First-principles data

DFT-HSE06 gives a randomly substituted solid solution of Al0.25Sc3.75C3 in I-43d, cubic a gaps to the conduction edge at other points (near k = (0.92, 0.08, 0.08)) of 1.24 eV and a gaps to the conduction edge at other points (near k = (0.66, 0.32, 0.32)) of 1.55 eV. DFT-HSE06 predicts that a randomly substituted solid solution of Cu2MgSiSe1.5S2.5 in Pmn21, orthorhombic has a gaps to the conduction edge at other points (near k = (0, 0, 0.39)) of 2.95 eV.